Computed values

Crystal, Space group, Case, Method, Result
NbMnRuSi, "F-43m, no. 216", Mössbauer signal from 99Ru nuclei, r²SCAN, Ru Mössbauer shift δ (w.r.t. Ru metal) -0.24 mm/s; Ru Mössbauer quadrupole coupling constant e²qQ 0.00 mm/s
KAuBr2, "R-3m, no. 166", -, r2SCAN+rVV10, atomic volume 41.9 Å3/atom